Computed values

BaMgMnTe3 (Cmcm, #63) by r2SCAN+rVV10 and PBEsol+U → static ε_r 15.3
monoclinic Bi2Te2O5(TeO3)2 by DFT (r2SCAN) → static ε_r 26.9
Cu3Mg2SbO6 (R-3c, #167) by DFT (r2SCAN) → static ε_r 7.8
Ag3SF (R3, #146) by DFT (r2SCAN) → static ε_r 12.1
cubic SrSnO3 (Pm-3m) by DFT (r2SCAN) → static ε_r 39.8 [experimental value: SrSnO3 (perovskite, Pnma): static permittivity = 18 (ceramic, 293 K, at 1 MHz)]
SiO2 (silicon dioxide) (C2, #5), +0.75% [100] uniaxial strain by DFT-PBEsol → static ε_r 3.5 [experimental value: unstrained SiO2 (amorphous, fused quartz): static permittivity = 3.9 (at 1 MHz)]
BaCa3La2Sb2O12 (P1, #1) by r2SCANh → static ε_r 17.6
YZr5O12 (P1, #1) by r2SCAN, with HSE06's ε∞ → static ε_r 25.0
SiTe (C2) by r2SCAN and r2SCAN+rVV10 → static ε_r 12.6
ScIrO4 (P21/c, #14) by PBEsol+U → static ε_r 34.9
Ca2AsF (Pmmn, #59) by DFT (r2SCAN) → static ε_r 13.2
AgIn2AlO5 (P-6m2) by DFT (r2SCAN) → static ε_r 9.0